Computed values

1. calcite-type AlBO3 (R-3c, rhombohedral): G0W0 from r2SCAN calculated minimum direct gap minus fundamental gap from G0W0, excluding exciton binding 0.13 eV
2. CdNdCsTe3 (Cmcm, orthorhombic): G0W0 from r2SCAN (remark: 4f levels left out) calculated minimum direct gap minus fundamental gap from G0W0, excluding exciton binding 0.04 eV